Formula, Symmetry, Theory, Result
Al4Ni15Co, P4/mmm, r2SCAN, unit cell volume 217.8 Å³; number of atoms in the cell 20
Cs3Pu2Cl8, P-1, r2SCAN+U, cell volume V 503.9 Å³; number of atoms in the cell 13